Compound; Space group; Method; Result
trigonal Cd6SSe3Te2; P3m1, No. 156; PBEsol; cell volume (Z = 1) 279.0 Å³
orthorhombic BiIn; Cmcm, No. 63; r2SCAN+rVV10; "conventional cell volume 244.3 Å³; number of formula units Z 4"
orthorhombic ordered In0.5Al0.5Bi; Pmmn, No. 59; HISS; "volume of the conventional unit cell 218.9 Å³; number of atoms in the cell 8; volume per atom 27.36 Å³"
monoclinic CsO6ReSr2; P21/m, No. 11; r2SCAN; conventional cell volume (20 atoms) 312.8 Å³
CaHfO3; R-3; LDA; "unit-cell volume (hexagonal axes) 387.0 Å³; number of atoms in the cell 30"
triclinic C12H11N3O2; P-1, No. 2; r2SCAN+rVV10; "cell volume V (56 atoms) 517.4 Å³; volume per atom 9.240 Å³"
L21 InPd2Y; -; PBEsol; conventional cell volume (16 atoms) 299.7 Å³
hexagonal La2SSe2; P-6m2, No. 187; PBE; "unit cell volume 175.6 Å³; number of atoms in the cell 5"
trigonal Ti3W2Zn; P-3m1, No. 164; r2SCAN; "volume of the conventional unit cell (Z = 1) 93.84 Å³; volume per atom 15.64 Å³"
hexagonal N4Si2Ti; P63/mmc, No. 194; r2SCAN; "conventional cell volume 146.7 Å³; number of atoms in the cell 14; volume per atom 10.48 Å³"
tetragonal BeP2; P41212, No. 92; PBEsol; "volume of the conventional unit cell 386.7 Å³; number of formula units Z 8"
monoclinic Ge5STe4; Cm, No. 8; PBEsol; "cell volume 493.1 Å³; number of formula units Z 2"
cubic ordered Ba0.5Sr0.5TiO3; Fm-3m, No. 225; SevenNet-0 (machine-learned potential); "volume of the unit cell 508.5 Å³; number of atoms in the cell 40; volume per atom 12.71 Å³"
trigonal Bi2Se3; P-3m1, No. 164; optB88-vdW; "volume of the conventional unit cell 154.4 Å³; number of atoms in the cell 5; volume per atom 30.88 Å³"
orthorhombic Cu3Se2TaTe2; Cmm2, No. 35; HSE06+D3; "volume of the conventional unit cell 369.1 Å³; number of formula units Z 2"
monoclinic HfLi2MgSe4; P2/m, No. 10; r2SCAN; "unit cell volume 164.2 Å³; number of formula units Z 1"